First-principles data

* ordered In2S0.5SeTe1.5 (#8), Ge_In defect (next to 5 Te), 1-in-12 replacement: DFT-LDA (remark: doubtful: the cells may differ in a second way, such as a distortion that only some of them made, so their differences needn't come from the stated change) N(E) within ~0.4 eV of EF 0.316 states/eV per atom
* ThSrCs2Se4 (#10): r2SCAN+rVV10 ΔE_hull 0.0 meV per atom, cohesive energy 4.56 eV/atom, D_calc 5.27 g/cm3, formation energy E_f calculated with spin–orbit coupling (SOC) -1.974 eV/atom
* K0.5Ag0.5NbO3/SrTiO3 on KTa0.5Sb0.5O3(001): a dielectric-dependent hybrid + SOC valence band step from the second layer to the first layer 0.122 eV, computed Eg(first layer) 2.71 eV, computed Eg(second layer) 3.38 eV
* In5RhHf (#123): HSE06 hybrid DFT N(E) within ~0.2 eV of EF 0.299 states/eV per atom
* Y3Al5O12 garnet, Ti_Al defect, crystallographic site 16a located at 0, 0, 0: HSE06 hybrid DFT (0/+) level relative to the valence band maximum 4.10 eV, (0/+) level's depth below the conduction band minimum 2.21 eV, (-/0) level relative to the valence band maximum 6.07 eV, (-/0) level's depth below the conduction band minimum 0.24 eV
* LiCsSeO4(110) (#216), d_slab = 8.6 Å: HSE06 hybrid DFT surface IP 7.74 eV
* Pnma Ni2Ge(100) deposited on P4/mbm Hf3Si2(100): r2SCAN+rVV10 work of separation W_sep 4.56 J/m^2, minimum atom–atom distance between film and substrate 2.29 Å, ΔΦ (film relative to the substrate) 1.49 eV
* GaRu3Ti2 (#123): r2SCAN meta-GGA interband ε2 at 3 eV 31, interband ε2 at 5 eV 13